DFT results

PbSO3 (No. 62) | HSE06 | calculated band-gap energy 4.97 eV